Calculated properties

Within r2SCAN, Ca2OF2 [P-3m1] (temperature: 300) is found to have a lattice thermal conductivity in its best direction at 300 K by the Boltzmann equation in r2SCAN of 5.88 W/(m K), a mean lattice thermal conductivity with one isotope of each element at 300 K by the Boltzmann equation in r2SCAN of 5.85 W/(m K), a share of the heat-carrying phonons' scattering that is by four-phonon collisions at 300 K by the Boltzmann equation in r2SCAN of 10 % and a free path beyond which half of the heat is carried at 300 K by the Boltzmann equation in r2SCAN of 10.8 nm.